At the r2SCAN+U level, MgCr2O(PO4)2 [Pnma] shows a hole mass (along b) of 2.7 m_e. At the r2SCAN+rVV10 level, hexagonal SnRbAs [#186] shows a hole mass (in the ab plane) of 1.3 m_e and a hole mass (along c) of 0.15 m_e.